Simulation summary

We ran DFT (PBEsol) on Ta2Pt3 in Fmmm and found that its volume of the unit cell (20 atoms) is 314.8 Å³.